Calculations on white tin (Sn) (-1% biaxial strain in the (110) plane) with LDA yield a lowest ω_opt(Γ) (< 0 if imaginary) of 44.15 cm^-1.
With AM05, we obtain for L10 PtFe a lowest ω_opt(Γ) (< 0 if imaginary) of 170.4 cm^-1.
With HSE06, we obtain for AlInGa2S4Se2 (space group P1) (+0.8% uniaxial strain along [010]) a lowest ω_opt(Γ) (< 0 if imaginary) of 45.49 cm^-1.
With HSE06, we obtain for Ta₂SrO₆ (space group P4/mmm, No. 123) a lowest ω_opt(Γ) (< 0 if imaginary) of 65.74 cm^-1.